Simulation summary

Ba2Sb2O7 [Imma] / DFT (r2SCAN) / electron effective mass 0.35 m_e
BaAs2O6 [P-31m], valence-band holes / r2SCAN + SOC / Seebeck coefficient at 600 K (doping 1e+18 per cm³) 847 μV/K / Seebeck coefficient at 600 K (doping 1e+19 per cm³) 649 μV/K / Seebeck coefficient at 600 K (doping 1e+20 per cm³) 450 μV/K / Seebeck coefficient at 600 K (doping 1e+21 per cm³) 252 μV/K
Y4BiTeSe2 [P2/m] / r2SCAN+rVV10 / shear modulus 41.3 GPa / Young's modulus 104 GPa / Poisson ratio 0.26 / density 6.61 g/cm³ / hydrostatic bulk modulus 73.7 GPa / universal anisotropy index 1.8
I-42d ZnGeAs2(101) on F-43m TiPtGe(110) / r2SCAN+rVV10 with HSE06 band edges / valence offset (film less substrate) 0.113 eV / conduction offset (film less substrate) -0.370 eV
Cu6GeMoS8 [F-43m] / DFT (r2SCAN) / gap slope with pressure -1.7 meV/GPa / calculated gap slope with log volume 0.15 eV / hydrostatic bulk modulus 86.1 GPa
ThOsSi3 [I4mm] / DFT (r2SCAN) / permittivity at 633 nm (ε1) 9.7 / permittivity at 633 nm (ε2) 27
BiGaO3 [Pmc2_1], for T = 300 K / DFT (r2SCAN) / lattice thermal conductivity 2.9 W/(m K) / isotopically pure lattice thermal conductivity 2.9 W/(m K) / lattice thermal conductivity in 100 nm grains 2.2 W/(m K) / lattice thermal diffusivity 1.1 mm²/s / isochoric heat capacity 2.58 MJ/(m³ K) / heat capacity weighted anharmonic linewidth percent of frequency 6.1
ordered In0.6Al0.3Ga0.1P0.2As0.8 [C2] / hybrid DFT (HSE06) / mean distance from Al to its 4 nearest neighbours 2.456 Å / mean distance from Ga to its 4 nearest neighbours 2.483 Å
K2NiF4-type Sr2HfO4, native oxygen interstitial / r2SCAN with HSE06 band edges (remark: further charges may be stable; The perfect crystal gains by a distortion that a defect or a carrier set off in another calculation, so it is probably unstable at 0 K, and these numbers are for the undistorted form) / transition level above valence band (0/-2) 2.33 eV / transition level below conduction band (0/-2) 2.94 eV
V2CoIrGe2 [Pm] / DFT (r2SCAN) / hole mass (at 2° from a) 1.4 m_e / hole mass (along b) 1.5 m_e / hole mass (at 2° from the normal to the ab plane) 2.9 m_e
CsNa2CuO2 [Fmmm] / hybrid DFT (HSE06) / median energy of the optical transitions 7.710 eV
Rb2LaNpO6 [Fm-3m] / r2SCAN shifted to the HSE06 gap + SOC / direct absorption at 589 nm 0.00 per μm / efficiency of an ideal solar cell 0.5 μm thick by direct absorption 3.0 %